DFT results

r²SCAN predicts that hexagonal Laves phase Fe$_2$Hf has a Hf 5d orbital occupancy per atom of 3.2, an occupied Hf 5d band centre relative to E$_F$ of -2.41 eV, a Fe 3d orbital occupancy per atom of 6.7 and an occupied Fe 3d band centre relative to E$_F$ of -2.53 eV.
r2SCAN+rVV10 gives In$_5$KCl$_6$ (C2/m) a K 3p orbital occupancy per atom of 6.0, a DOS-weighted average of E − E$_{VBM}$ over occupied K 3p states of -13.22 eV, an In 5s orbital occupancy per atom of 1.8, a DOS-weighted average of E − E$_{VBM}$ over occupied In 5s states of -3.05 eV, an In 5p orbital occupancy per atom of 0.9 and a Cl 3p orbital occupancy per atom of 5.5.
r²SCAN predicts that ScRh5In4 (P4/mmm) has a Sc 3d orbital occupancy per atom of 1.7, an occupied Sc 3d band centre relative to E$_F$ of -2.75 eV, a Rh 4d orbital occupancy per atom of 8.5, an occupied Rh 4d band centre relative to E$_F$ of -2.65 eV, an In 5s orbital occupancy per atom of 1.0 and an occupied In 5s band centre relative to E$_F$ of -7.01 eV.
r²SCAN predicts that DyCu2Ge2 (I4/mmm) has a Dy 5d orbital occupancy per atom of 2.3, an occupied Dy 5d band centre relative to E$_F$ of -2.97 eV, a Cu 3d orbital occupancy per atom of 9.7, an occupied Cu 3d band centre relative to E$_F$ of -3.67 eV, a Ge 4s orbital occupancy per atom of 1.4 and an occupied Ge 4s band centre relative to E$_F$ of -9.47 eV.
r²SCAN predicts that AgPdTi$_4$ (P4/mmm) has a Ti 3d orbital occupancy per atom of 2.9, an occupied Ti 3d band centre relative to E$_F$ of -1.33 eV, a Pd 4d orbital occupancy per atom of 9.3, an occupied Pd 4d band centre relative to E$_F$ of -3.73 eV, an Ag 4d orbital occupancy per atom of 9.8 and an occupied Ag 4d band centre relative to E$_F$ of -5.37 eV.
r²SCAN gives Al$_8$Cr$_4$Nd (I4/mmm) a Nd 5d orbital occupancy per atom of 2.4, an occupied Nd 5d band centre relative to E$_F$ of -2.47 eV, a Cr 3d orbital occupancy per atom of 5.1, an occupied Cr 3d band centre relative to E$_F$ of -2.44 eV, an Al 3p orbital occupancy per atom of 2.2 and an occupied Al 3p band centre relative to E$_F$ of -3.58 eV.
r²SCAN gives Ga$_4$Cu$_2$NiSr (R$\bar{3}$m) a Ni 3d orbital occupancy per atom of 8.9, an occupied Ni 3d band centre relative to E$_F$ of -2.06 eV, a Cu 3d orbital occupancy per atom of 9.7, an occupied Cu 3d band centre relative to E$_F$ of -3.69 eV, a Ga 4s orbital occupancy per atom of 1.3 and an occupied Ga 4s band centre relative to E$_F$ of -6.54 eV.
r²SCAN predicts that Rh$_2$LaSi$_2$ (P4/nmm) has a La 5d orbital occupancy per atom of 2.2, an occupied La 5d band centre relative to E$_F$ of -2.86 eV, a La 4f orbital occupancy per atom of 0.2, an occupied La 4f band centre relative to E$_F$ of -2.05 eV, a Rh 4d orbital occupancy per atom of 8.4 and an occupied Rh 4d band centre relative to E$_F$ of -3.08 eV.
r²SCAN predicts that CuPdBaGe$_2$ (I$\bar{4}$m2) has a Ba 5p orbital occupancy per atom of 6.0, an occupied Ba 5p band centre relative to E$_F$ of -13.34 eV, a Pd 4d orbital occupancy per atom of 9.3, an occupied Pd 4d band centre relative to E$_F$ of -3.43 eV, a Cu 3d orbital occupancy per atom of 9.7 and an occupied Cu 3d band centre relative to E$_F$ of -3.15 eV.
r2SCAN+rVV10 gives K2NiAs2 (Cmcm) an As 4p orbital occupancy per atom of 4.0 and a DOS-weighted average of E − E$_{VBM}$ over occupied As 4p states of -3.16 eV.
r2SCAN+rVV10 predicts that C$_4$H$_5$F$_2$NO$_2$ (P2$_1$/c) has a N 2p orbital occupancy per atom of 3.8, a DOS-weighted average of E − E$_{VBM}$ over occupied N 2p states of -4.62 eV, a F 2p orbital occupancy per atom of 5.3 and a DOS-weighted average of E − E$_{VBM}$ over occupied F 2p states of -4.93 eV.
r²SCAN gives AgLiTe (F$\bar{4}$3m) an Ag 4d orbital occupancy per atom of 9.9, a DOS-weighted average of E − E$_{VBM}$ over occupied Ag 4d states of -4.86 eV, a Te 5s orbital occupancy per atom of 1.8, a DOS-weighted average of E − E$_{VBM}$ over occupied Te 5s states of -11.53 eV, a Te 5p orbital occupancy per atom of 4.9 and a DOS-weighted average of E − E$_{VBM}$ over occupied Te 5p states of -2.92 eV.
r²SCAN predicts that In$_9$Ag$_4$Y$_{11}$ (Cmmm) has an In 5p orbital occupancy per atom of 2.4 and an occupied In 5p band centre relative to E$_F$ of -2.18 eV.
r²SCAN gives Y2Ni15Ga2 (R-3m) a Ga 4p orbital occupancy per atom of 2.5 and an occupied Ga 4p band centre relative to E$_F$ of -4.54 eV.
r²SCAN gives SmMn2Si2 (I4/mmm, no. 139) a Sm 5d orbital occupancy per atom of 2.3, an occupied Sm 5d band centre relative to E$_F$ of -2.98 eV, a Mn 3d orbital occupancy per atom of 5.7, an occupied Mn 3d band centre relative to E$_F$ of -3.13 eV, a Si 3p orbital occupancy per atom of 3.2 and an occupied Si 3p band centre relative to E$_F$ of -3.43 eV.
r²SCAN predicts that AgLuFr$_2$F$_6$ (Fm$\bar{3}$m) has an Ag 4d orbital occupancy per atom of 10, a DOS-weighted average of E − E$_{VBM}$ over occupied Ag 4d states of -0.66 eV, a Lu 5d orbital occupancy per atom of 1.1, a DOS-weighted average of E − E$_{VBM}$ over occupied Lu 5d states of -4.13 eV, a Lu 4f orbital occupancy per atom of 14 and a DOS-weighted average of E − E$_{VBM}$ over occupied Lu 4f states of -1.80 eV.
r2SCAN+rVV10 predicts that ThICl$_3$ (C2/m) has a Th 6d orbital occupancy per atom of 2.1, a Th 5f orbital occupancy per atom of 0.6, a DOS-weighted average of E − E$_{VBM}$ over occupied Th 5f states of -1.77 eV, an I 5p orbital occupancy per atom of 5.2, a DOS-weighted average of E − E$_{VBM}$ over occupied I 5p states of -1.14 eV and a Cl 3p orbital occupancy per atom of 5.3.
r²SCAN predicts that In$_9$Zn$_2$Y$_3$ (Immm) has an Y 4d orbital occupancy per atom of 2.2, an occupied Y 4d band centre relative to E$_F$ of -2.14 eV, a Zn 3d orbital occupancy per atom of 10, an occupied Zn 3d band centre relative to E$_F$ of -7.92 eV, an In 5s orbital occupancy per atom of 1.1 and an occupied In 5s band centre relative to E$_F$ of -6.11 eV.
r²SCAN gives CuLa$_3$O$_2$S$_3$ (Pnma) a La 5d orbital occupancy per atom of 1.3, a DOS-weighted average of E − E$_{VBM}$ over occupied La 5d states of -3.46 eV, a La 4f orbital occupancy per atom of 0.2, a DOS-weighted average of E − E$_{VBM}$ over occupied La 4f states of -2.58 eV, a Cu 3d orbital occupancy per atom of 9.7 and a DOS-weighted average of E − E$_{VBM}$ over occupied Cu 3d states of -1.90 eV.
r2SCAN+U gives Ba5SrLa2Fe4O15 (Cc) a Fe 3d orbital occupancy per atom of 5.8, a DOS-weighted average of E − E$_{VBM}$ over occupied Fe 3d states of -4.92 eV, an O 2p orbital occupancy per atom of 5.2 and a DOS-weighted average of E − E$_{VBM}$ over occupied O 2p states of -1.94 eV.
r2SCAN+rVV10 gives Sn3Sb4 (R-3m) a Sb 5p orbital occupancy per atom of 3.3 and an occupied Sb 5p band centre relative to E$_F$ of -3.29 eV.
r²SCAN predicts that CeK$_2$As$_2$O$_6$ (P$\bar{3}$m1) has a K 3p orbital occupancy per atom of 6.0, a DOS-weighted average of E − E$_{VBM}$ over occupied K 3p states of -12.18 eV, a Ce 5d orbital occupancy per atom of 1.5, a DOS-weighted average of E − E$_{VBM}$ over occupied Ce 5d states of -3.05 eV, a Ce 4f orbital occupancy per atom of 0.9 and a DOS-weighted average of E − E$_{VBM}$ over occupied Ce 4f states of -1.62 eV.
r²SCAN gives GaZn$_4$Au$_3$ (P4/mmm) a Ga 4p orbital occupancy per atom of 2.8 and an occupied Ga 4p band centre relative to E$_F$ of -4.47 eV.
r2SCAN+rVV10 gives Zn2PAt (I-42d) a Zn 3d orbital occupancy per atom of 10, a DOS-weighted average of E − E$_{VBM}$ over occupied Zn 3d states of -6.66 eV, a P 3p orbital occupancy per atom of 4.7, a DOS-weighted average of E − E$_{VBM}$ over occupied P 3p states of -2.20 eV, an At 6p orbital occupancy per atom of 5.6 and a DOS-weighted average of E − E$_{VBM}$ over occupied At 6p states of -2.56 eV.
r2SCAN+rVV10 predicts that C$_6$H$_3$ONCl$_4$ (P$\bar{1}$) has a N 2p orbital occupancy per atom of 3.4, a DOS-weighted average of E − E$_{VBM}$ over occupied N 2p states of -6.16 eV, a Cl 3p orbital occupancy per atom of 5.0 and a DOS-weighted average of E − E$_{VBM}$ over occupied Cl 3p states of -3.40 eV.
r2SCAN+rVV10 gives ThRa$_3$Se$_7$ (Imm2) a Th 6d orbital occupancy per atom of 2.3, a Th 5f orbital occupancy per atom of 0.7, a DOS-weighted average of E − E$_{VBM}$ over occupied Th 5f states of -0.96 eV, a Se 4p orbital occupancy per atom of 4.8 and a DOS-weighted average of E − E$_{VBM}$ over occupied Se 4p states of -1.67 eV.
r2SCAN+rVV10 gives (C2H6OS)(CH2Cl2) (P-1) a C 2p orbital occupancy per atom of 3.2, a DOS-weighted average of E − E$_{VBM}$ over occupied C 2p states of -5.42 eV, a H 1s orbital occupancy per atom of 0.6, a DOS-weighted average of E − E$_{VBM}$ over occupied H 1s states of -5.64 eV, an O 2p orbital occupancy per atom of 4.9 and a DOS-weighted average of E − E$_{VBM}$ over occupied O 2p states of -2.58 eV.
r²SCAN gives Sn$_4$AuRb$_3$ (Pmmn) a Rb 4p orbital occupancy per atom of 6.0, a DOS-weighted average of E − E$_{VBM}$ over occupied Rb 4p states of -12.16 eV, an Au 5d orbital occupancy per atom of 9.7, a DOS-weighted average of E − E$_{VBM}$ over occupied Au 5d states of -3.94 eV, a Sn 5s orbital occupancy per atom of 1.6 and a DOS-weighted average of E − E$_{VBM}$ over occupied Sn 5s states of -6.20 eV.
r²SCAN predicts that Pt$_3$NbTa$_2$ (Pmma) has a Ta 5d orbital occupancy per atom of 4.0, an occupied Ta 5d band centre relative to E$_F$ of -2.77 eV, a Nb 4d orbital occupancy per atom of 4.3, an occupied Nb 4d band centre relative to E$_F$ of -2.73 eV, a Pt 5d orbital occupancy per atom of 8.8 and an occupied Pt 5d band centre relative to E$_F$ of -4.36 eV.
r2SCAN+rVV10 predicts that C$_6$H$_{18}$ClN$_3$O$_7$S (P31c) has a C 2p orbital occupancy per atom of 2.6, a DOS-weighted average of E − E$_{VBM}$ over occupied C 2p states of -5.10 eV, a H 1s orbital occupancy per atom of 0.5, a DOS-weighted average of E − E$_{VBM}$ over occupied H 1s states of -6.03 eV, an O 2p orbital occupancy per atom of 4.8 and a DOS-weighted average of E − E$_{VBM}$ over occupied O 2p states of -2.86 eV.
r²SCAN predicts that Zr2N2Se (P63/mmc) has a Zr 4d orbital occupancy per atom of 2.1, a DOS-weighted average of E − E$_{VBM}$ over occupied Zr 4d states of -3.73 eV, a N 2p orbital occupancy per atom of 4.1, a DOS-weighted average of E − E$_{VBM}$ over occupied N 2p states of -3.36 eV, a Se 4p orbital occupancy per atom of 4.7 and a DOS-weighted average of E − E$_{VBM}$ over occupied Se 4p states of -2.79 eV.
r²SCAN predicts that Sm3AuO6 (P-1, no. 2) has a Sm 5d orbital occupancy per atom of 1.2, a DOS-weighted average of E − E$_{VBM}$ over occupied Sm 5d states of -2.46 eV, an Au 5d orbital occupancy per atom of 8.8, a DOS-weighted average of E − E$_{VBM}$ over occupied Au 5d states of -3.86 eV, an O 2p orbital occupancy per atom of 4.9 and a DOS-weighted average of E − E$_{VBM}$ over occupied O 2p states of -1.96 eV.